Simulation summary

r2SCAN+rVV10 with HSE06 band edges gives Zn on Mg's site in MgTe (F-43m) a charge-state transition level (+/0) referenced to the VBM of 0.06 eV and a charge-state transition level (+/0) under the CBM of 3.27 eV.